Computed values

We ran r2SCAN meta-GGA on monoclinic MgP4 in P21/c, no. 14 and found that its rms displacement at 298 K (Mg, a) is 0.116 Å, its rms displacement at 298 K (Mg, b) is 0.118 Å, its rms displacement at 298 K (Mg, c) is 0.095 Å, its rms displacement at 298 K (P, a) is 0.086 Å, its rms displacement at 298 K (P, b) is 0.084 Å and its rms displacement at 298 K (P, c) is 0.081 Å.
We ran r2SCAN meta-GGA on hexagonal Ti4SiN3 in P63/mmc, no. 194 and found that its rms displacement at 298 K (Ti, c) is 0.058 Å, its rms displacement at 298 K (Ti, perpendicular to c) is 0.057 Å, its rms displacement at 298 K (Si, c) is 0.054 Å, its rms displacement at 298 K (Si, perpendicular to c) is 0.108 Å, its rms displacement at 298 K (N, c) is 0.060 Å and its rms displacement at 298 K (N, perpendicular to c) is 0.058 Å.